{"formula": "GaAgSr", "sg": "P63/mmc", "xc": "r²SCAN", "permittivity at 633 nm (ε1)": -11, "permittivity at 633 nm (ε2)": 7.8}
{"formula": "Pb2Ba6NF", "sg": "Fm-3m", "xc": "r2SCAN+rVV10", "permittivity at 633 nm (ε1)": 7.8, "permittivity at 633 nm (ε2)": 14}
{"formula": "half-Heusler BiPtGd", "xc": "r2SCAN+rVV10", "permittivity at 633 nm (ε1)": 15, "permittivity at 633 nm (ε2)": 19}
{"formula": "V6GeSi", "sg": "Pm-3", "xc": "r²SCAN", "permittivity at 633 nm (ε1)": 2.7, "permittivity at 633 nm (ε2)": 32}
{"formula": "Al3Au4Sr2Ge", "sg": "P-4m2", "xc": "r²SCAN", "permittivity at 633 nm (ε1)": -16, "permittivity at 633 nm (ε2)": 15}
{"formula": "Ga2AuPdMg2Li2", "sg": "P-4m2", "xc": "r²SCAN", "permittivity at 633 nm (ε1)": -9.4, "permittivity at 633 nm (ε2)": 2.5}
{"formula": "PrTl3", "sg": "Pm-3m", "xc": "r²SCAN", "permittivity at 633 nm (ε1)": -16, "permittivity at 633 nm (ε2)": 21}
{"formula": "RhMnZr2", "sg": "Fm-3m", "xc": "r²SCAN", "permittivity at 633 nm (ε1)": -8.5, "permittivity at 633 nm (ε2)": 16}
{"formula": "Pd12SrSi6", "sg": "R-3m", "xc": "r²SCAN", "permittivity at 633 nm (ε1)": -0.59, "permittivity at 633 nm (ε2)": 16}
{"formula": "Bi2Ir", "sg": "P21/c", "xc": "r2SCAN+rVV10", "permittivity at 633 nm (ε1)": 16, "permittivity at 633 nm (ε2)": 24}
{"formula": "La4BiAs2Se", "sg": "P2/m", "xc": "r2SCAN+rVV10", "permittivity at 633 nm (ε1)": 8.8, "permittivity at 633 nm (ε2)": 6.8}
{"formula": "Bi2BaRb2O7", "sg": "I4/mmm", "xc": "r²SCAN", "permittivity at 633 nm (ε1)": 4.6, "permittivity at 633 nm (ε2)": 1.1}